First-principles data

According to DFT-PBEsol, Ag2Pd6B (Fm-3m, #225) has a unit cell volume of 516.0 Å³, a number of atoms in the cell of 36 and a volume per atom of 14.33 Å³.

At the DFT-r2SCAN level, cubic perovskite CsCdBr3 (Pm-3m) shows a unit cell volume (Z = 1) of 170.9 Å³.

According to MACE-MPA-0 (machine-learned potential), TaMo3 (R-3m) has a unit cell volume (hexagonal axes) of 195.7 Å³, a number of formula units Z of 3 and a volume per atom of 16.31 Å³.

At the DFT-PBEsol level, zinc-blende boron phosphide (F-43m, #216) shows a unit cell volume of 92.41 Å³ and a number of formula units Z of 4.

According to SevenNet-l3i5 (machine-learned potential), NiCo2Pt (P4/mmm) has a unit cell volume of 48.76 Å³ and a number of atoms in the cell of 4.

According to MACE-MPA-0 (machine-learned potential), SnZrMg2O6 (P4/mmm, #123) has a unit cell volume of 135.3 Å³, a number of formula units Z of 1 and a volume per atom of 13.53 Å³.

At the r²SCAN+U level, Co3P4O14 (P21/c, #14) shows a unit cell volume of 488.5 Å³, a number of atoms in the cell of 42 and a volume per atom of 11.63 Å³.

According to DFT-r2SCAN, RuDy2Si2 (C2/m, #12) has a unit cell volume of 391.8 Å³ and a number of atoms in the cell of 20.